Calculations on Pt2SnSiSe2 (space group P21) (temperature: 900, bands: hse06, carriers: holes, doping: 19) with AMSET without the carriers' screening of phonons (r2SCAN's bands fitted to HSE06's, with spin-orbit coupling) yield a p-type Seebeck coefficient S (10¹⁹ cm⁻³, 900 K, AMSET) of 432 μV/K, an AMSET best-axis power factor S²σ at optimal hole doping at 900 K of 81.9 μW/(cm K²) and a ratio of the maximum p-type power factor along the best axis to the worst-axis power factor at the same carrier concentration (AMSET, 900 K) of 1.9.